Simulation summary

compound & space group & method & electrons' deformation potential [eV] \\
\hline
BiSrO₂I & Cmcm & strained cells' levels (r²SCAN, without spin-orbit coupling) & 2.3 \\